First-principles data

1. Ta5Ge3N (P63/mcm): r2SCAN total magnetic moment per formula unit 0.00 Bohr magnetons
2. RbTl2USe4 (rubidium thallium uranium selenide) (P2/m): r2SCAN+rVV10 total magnetic moment per formula unit 0.00 Bohr magnetons
3. FePtSi2 (iron platinum silicide) (P4/mmm): WC (remark: another spin order may be lower) total magnetic moment per formula unit 1.38 Bohr magnetons
4. Mn-Co-Zn compound Mn2Co3Zn (P-3m1): PBEsol (remark: another spin order may be lower) total magnetic moment per formula unit 7.17 Bohr magnetons
5. Ta2Mn3OsC (P4/mmm): r2SCAN total magnetic moment per formula unit 5.02 Bohr magnetons
6. Ti2Co5ZnB2 (titanium cobalt zinc boride) (P4/mbm): r2SCAN total magnetic moment per formula unit 0.00 Bohr magnetons
7. Rh-Be compound RhBe3 (P63/mmc): PBE total magnetic moment per formula unit 0.00 Bohr magnetons
8. Mg11Mn2O13 (magnesium manganese oxide) (Immm): r2SCAN+U total magnetic moment per formula unit 0.00 Bohr magnetons
9. Cs-Rb-Pt-Au compound Cs2RbPtAu (P3m1): HSEsol total magnetic moment per formula unit 0.00 Bohr magnetons
10. Zr-Co-Ag compound Zr2Co2Ag (C2/m): AM05 total magnetic moment per formula unit 0.38 Bohr magnetons
11. Mn2Ir5ZnP2 (manganese iridium zinc phosphide) (Pbam): PBE total magnetic moment per formula unit 0.00 Bohr magnetons
12. YGeO3 (Cc): r2SCAN total magnetic moment per formula unit 0.00 Bohr magnetons
13. Na2CuP (Pnma): r2SCAN total magnetic moment per formula unit 0.00 Bohr magnetons
14. Hf3MoN6 (Cmc21): r2SCAN total magnetic moment per formula unit 0.00 Bohr magnetons
15. Ba4W3S7 (barium tungsten sulfide) (Fm-3m): r2SCANh total magnetic moment per formula unit 0.00 Bohr magnetons
16. MnCr2As2O10 (Fddd): r2SCAN (remark: another spin order may be lower) total magnetic moment per formula unit 9.0 Bohr magnetons
17. LiScSiO4 (Pnma): r2SCAN+rVV10 total magnetic moment per formula unit 0.00 Bohr magnetons
18. Ti-Co-Cu compound Ti5Co6Cu (Immm): r2SCAN total magnetic moment per formula unit 3.1 Bohr magnetons
19. Pd3Si (Pnma): PBE total magnetic moment per formula unit 0.00 Bohr magnetons
20. stibnite Sb2S3 (Pnma): r2SCAN+rVV10 total magnetic moment per formula unit 0.00 Bohr magnetons
21. orthorhombic NaBF4: r2SCAN+rVV10 total magnetic moment per formula unit 0.00 Bohr magnetons
22. Ni12Zn9Sn2Ge (nickel zinc tin germanide) (P-3m1): r2SCAN total magnetic moment per formula unit 0.00 Bohr magnetons
23. Gd4C2OF2 (P-3m1): r2SCAN+rVV10 total magnetic moment per formula unit 28.00 Bohr magnetons
24. Mg4Ga8TiSn3N16 (I-4m2): r2SCANh total magnetic moment per formula unit 0.00 Bohr magnetons
25. CrSi2 (I4/mmm): PBE total magnetic moment per formula unit 0.00 Bohr magnetons
26. Mo3P4 (molybdenum phosphide) (P63/mmc): r2SCAN total magnetic moment per formula unit 0.00 Bohr magnetons
27. La2PdSb2 (lanthanum palladium antimonide) (P-4m2): r2SCAN+rVV10 total magnetic moment per formula unit 0.00 Bohr magnetons
28. ZnFeOCl3 (P21/c): r2SCAN+U+rVV10 total magnetic moment per formula unit 0.00 Bohr magnetons
29. Co6In2CN (Fm-3m): PBEsol (remark: another spin order may be lower) total magnetic moment per formula unit 4.25 Bohr magnetons
30. MoHgInF6 (molybdenum mercury indium fluoride) (P312): r2SCAN+rVV10 (remark: doubtful: it relaxed to a cell whose proportions differ from the given one's by over 8%; another spin order may be lower) total magnetic moment per formula unit 1.00 Bohr magnetons
31. Cu18Zn2O15 (I41/a): r2SCAN+rVV10 total magnetic moment per formula unit 0.00 Bohr magnetons
32. AcAl3Te6 (P4/ncc): r2SCAN+rVV10 total magnetic moment per formula unit 0.00 Bohr magnetons